DFT results

CdI2-type manganese(II) iodide by r2SCAN+U+rVV10 → modulus of rigidity (G) 10.8 GPa, elastic modulus 27.2 GPa, Poisson's ratio ν 0.26, density ρ 5.04 g/cm^3, bulk modulus under hydrostatic loading 17.5 GPa, universal anisotropy index A^U 1.9; vs measured: density 5.01 g/cm³ (CdI2 type, from X-ray lattice parameters, X-ray diffraction)
KCu₃S₂ in C2/m, No. 12 by r²SCAN → mean onsite force constant of the potassium atoms 33 N/m, mean onsite force constant of the copper atoms 64 N/m, mean onsite force constant of the sulfur atoms 115 N/m
NaICl₂ in C2/c, No. 15 by r²SCAN → density ρ 3.002 g/cm^3, average distance from each atom to its closest neighbor 2.630 Å, unit-cell parameter a 14.75 Å, b lattice parameter 4.200 Å, lattice constant c 8.066 Å, cell angle beta (conventional cell) 102.1 degrees
Mg3Ag6Ga in P21/m by r²SCAN → bulk modulus K 80 GPa
Cs₃NaPu₂Br₉ in P3̄m1, No. 164 by r2SCAN+U → Bader volume averaged over Cs sites 44.1 Å3, Bader volume averaged over Na sites 9.2 Å3, Bader volume averaged over Pu sites 22.6 Å3, Bader volume averaged over Br sites 44.0 Å3
C₁₄H₆N₆Se in P1, No. 1 by r2SCAN+D4 → density ρ 2.03 g/cm^3, signed distance to the hull of all other phases (positive above) 282 meV atom⁻¹
CeIrAlH2 in P63/mmc by r²SCAN → nearest-neighbour Ir–H distance 1.68 Å, nearest-neighbour Al–H distance 2.49 Å, nearest-neighbour Ce–H distance 2.57 Å
Co₅Pd₃ in R3m, No. 160 by PBEsol+DMFT → largest long-lived d-shell local moment in the paramagnetic state 1.815 μB, largest instantaneous d-shell moment m_inst 1.964 μB
BaCu(112̄0) surface in R3̄m, No. 166, thickness t = 4.4 Å by HSE06 (remark: doubtful: it includes the strain energy of another functional's geometry) → surface energy 0.5 J/m^2
Fe₉O₁₀ in P1̄, No. 2 by HSE06 (remark: not the ground state) → largest on-site spin moment 4.001 μB
junction between β-AlGaO₃ and β-(Al₀.₃₇₅Ga₀.₆₂₅)₂O₃, (001) orientation, at the in-plane lattice constant of β-Ga₂O₃ by a dielectric-dependent hybrid with spin–orbit coupling → CBM of β-(Al0.375Ga0.625)2O3 relative to β-AlGaO3 -0.261 eV, calculated energy gap of β-AlGaO₃ 6.044 eV, calculated energy gap of β-(Al0.375Ga0.625)2O3 5.714 eV
tungsten ditelluride (WTe₂) in R3m, No. 160, absolute temperature 600 K by r2SCAN+rVV10 → cubic anharmonic force as a percentage of the harmonic force at classical thermal displacements 19, percent of heat-carrying phonon scattering due to four-phonon processes 8, off-diagonal contribution to lattice thermal conductivity in percent 0.00